First-principles data

Crystal  Space group  Method  Result
B$_{3}$CrO$_{9}$Sr$_{3}$  R$\bar{3}$, No. 148  r2SCAN+U  volume of the conventional unit cell (hexagonal axes, Z = 6) 1117 Å³
AlMg$_{4}$O$_{16}$Ti$_{7}$  P$\bar{1}$, No. 2  r2SCAN+U  cell volume V 307.7 Å³; number of atoms in the cell 28
AsGa$_{4}$Sb$_{3}$  Cmmm, No. 65  r2SCAN  unit-cell volume 354.5 Å³; number of formula units Z 2
Ag$_{3}$BiO$_{6}$Tl$_{2}$  C2/m, No. 12  PET-OMAD-S (machine-learned potential)  volume of the unit cell (Z = 2) 401.5 Å³
BClH$_{5}$N  Cmc2$_{1}$, No. 36  rev-vdW-DF2  conventional cell volume 312.5 Å³; number of formula units Z 4
As$_{2}$W  C2/m, No. 12  PBEsol  unit cell volume 200.2 Å³; number of atoms in the cell 12
SSeZn$_{2}$  I$\bar{4}$2d, No. 122  Stillinger-Weber (force field)  unit-cell volume 343.7 Å³; number of atoms in the cell 16
Pd$_{19}$Tl$_{5}$  P4/mmm, No. 123  r2SCAN  conventional cell volume 390.2 Å³; number of atoms in the cell 24
CuFeO(PO4)  Pnma  r2SCAN+U  volume of the conventional unit cell (32 atoms) 347.2 Å³; volume per atom 10.85 Å³
Mg$_{4}$O$_{8}$PbSi  F$\bar{4}$3m, No. 216  MACE-MPA-0 (machine-learned potential)  unit-cell volume 624.0 Å³; number of formula units Z 4
GaPtTaTe$_{5}$  P$\bar{3}$m1, No. 164  r2SCAN+rVV10  volume of the conventional unit cell (64 atoms) 1763 Å³
HfZr$_{2}$  I4/mmm, No. 139  r2SCAN+SOC  volume of the conventional unit cell (Z = 2) 137.9 Å³; volume per atom 22.98 Å³